Formula  Space group  Case  Functional  Remark  Result
monoclinic Cs3Ta18W12Sn2Sb4  C2/m  -  r2SCAN+rVV10, for its lowest face  -  surface energy γ 0.13 J/m2; electron work function 2.01 eV
B1 MgO  -  sodium incorporated on the magnesium sublattice next to scandium incorporated on the magnesium sublattice  HSE06  -  binding energy of the complex ((Na_Mg-Sc_Mg)⁰ from Na_Mg⁻ + Sc_Mg⁺, energy released on pairing) 0.51 eV
tetragonal YCrFeSi2  I-4m2  -  r2SCAN  -  bulk modulus B 130 GPa
monoclinic SnSi4Ge2C  Cm  -1.5% isotropic strain within the (001) plane  PBEsol  -  computed energy band gap 0.0 eV
P-6m2 NbN(10-10) on P212121 BaSiO3(001)  -  -  r2SCAN+rVV10  -  shortest distance across the interface 1.98 Å; interface dipole barrier 2.63 eV
monoclinic HfO2  P21/c  interstitial F next to interstitial H  PBE0  F_i–H_i can rearrange into a lower defect; the host may rearrange around F_i(0); F_i can rearrange into a lower defect  binding energy of the complex ((F_i-H_i)⁺ from F_i⁰ + H_i⁺, energy released on pairing) 0.37 eV
hexagonal PdAg3Au2  P6/mmm  -  r2SCAN  -  computed fundamental gap including spin–orbit effects 0.00 eV
trigonal Ca2SnSe3  P-3m1  -  PBEsol  -  lowest Γ-point phonon frequency excluding acoustic modes (imaginary reported as negative) 62.91 cm^-1
cubic InTaO3  Fd-3m  -  r2SCAN  -  net spin moment 0.0 μB per atom
monoclinic Cs4Bi2O5  Cm  -  r2SCAN+rVV10 shifted to the HSE06 gap  -  refractive index in the long-wavelength limit 1.87; optical permittivity ε_opt 3.51; optical constant n at 589 nm 1.93; birefringence in the long-wavelength limit 0.068; birefringence at 589 nm 0.078; V-number 20
cubic Ra2RhNbO6  Fm-3m  -  r2SCAN  -  E_form -2.6 eV per atom
rhombohedral RbHoSe2 (0001)/cubic Ge (110)  -  -  r2SCAN+rVV10  -  ideal work of separation 0.330 J/m2; shortest distance across the interface 3.55 Å; interface dipole barrier -2.94 eV